DFT (r2SCAN) run on trigonal BaSr₂MgSi₂O₈ [P3̄m1], neutral oxygen vacancy (V_O), 2d (1/3, 2/3, z) with z = 1.0, O-rich chemical potentials finished: unrelaxed formation energy E_f = 6.16 eV, change in total magnetic moment = 0.0 Bohr magnetons
DFT (r2SCAN) run on Rb2Se2O7 [C2/c], neutral Se vacancy, Se-rich finished: unrelaxed formation energy E_f = 11.47 eV, change in total magnetic moment = 0.0 Bohr magnetons
DFT (r2SCAN) run on monoclinic Sr₂Pt₂In [C2/c], neutral indium vacancy (V_In), at the In-rich extreme finished: unrelaxed formation energy E_f = 2.44 eV, change in total magnetic moment = 0.0 Bohr magnetons
DFT (r2SCAN) run on monoclinic LaV₃O₉ [P2₁/m], neutral oxygen vacancy (Vac_O), 4f site (0.28, 0.11, 0.78), under O-rich conditions finished: unrelaxed formation energy E_f = 4.23 eV, change in total magnetic moment = 0.0 Bohr magnetons
DFT (r2SCAN) run on hexagonal Ta₃AlC₂ [P6₃/mmc], neutral tantalum vacancy (V_Ta), 4f (1/3, 2/3, z) with z = 0.13, Ta-rich chemical potentials finished: unrelaxed formation energy E_f = 4.56 eV, change in total magnetic moment = 0.0 Bohr magnetons
DFT (r2SCAN) run on antiperovskite Sc₃InC [Pm3̄m], neutral indium vacancy (V_In), at the In-rich extreme finished: unrelaxed formation energy E_f = 4.45 eV
DFT (r2SCAN) run on ω-Hf, neutral vacancy (V_Hf), 2d (1/3, 2/3, z) with z = 0.5, Hf-rich chemical potentials finished: unrelaxed formation energy E_f = 2.33 eV
DFT (r2SCAN) run on cubic In₂Ge₂O₇ [Fd3̄m], neutral oxygen vacancy (V_O), Wyckoff site 48f, x = 0.42, y = 0.12, z = 0.12, O-rich chemical potential finished: unrelaxed formation energy E_f = 5.00 eV, change in total magnetic moment = 0.0 Bohr magnetons
DFT (r2SCAN) run on tetragonal Fe₆AlSi [P4/mmm], neutral silicon vacancy (V_Si), at the Si-rich extreme finished: unrelaxed formation energy E_f = 2.83 eV, change in total magnetic moment = 0.9 Bohr magnetons
DFT (r2SCAN) run on AlB2-type CrB₂ [P6/mmm], neutral chromium vacancy (V_Cr), at the Cr-rich extreme finished: unrelaxed formation energy E_f = 1.56 eV, change in total magnetic moment = 1 Bohr magnetons
DFT (r2SCAN) run on beta-AgGaO₂, neutral silver vacancy (V_Ag), at the Ag-rich extreme finished: unrelaxed formation energy E_f = 1.52 eV, change in total magnetic moment = 1 Bohr magnetons
DFT (r2SCAN) run on SrBi6O4(PO4)4 [P-1], neutral Sr vacancy, Sr-rich finished: unrelaxed formation energy E_f = 11.68 eV, change in total magnetic moment = 1.9 Bohr magnetons